{"compound": "α-copper indium diselenide", "method": "PET-MAD-S 1.6+D3(BJ) (machine-learned potential)", "volume of the unit cell (Z = 4) [Å³]": 386.6}
{"compound": "trigonal Hf2TaC2N", "space_group": "P-3m1, no. 164", "method": "GGA-PBE", "volume of the unit cell (Z = 1) [Å³]": 69.92, "volume per atom [Å³]": 11.65}
{"compound": "monoclinic HfZrTaTe4Se2", "space_group": "Cm, no. 8", "method": "r²SCAN+rVV10", "volume of the unit cell [Å³]": 502.9, "number of atoms in the cell": 18}
{"compound": "ScRu2", "space_group": "P63/mmc", "method": "PET-OMat-S (machine-learned potential)", "volume of the unit cell [Å³]": 196.9, "number of atoms in the cell": 12, "volume per atom [Å³]": 16.40}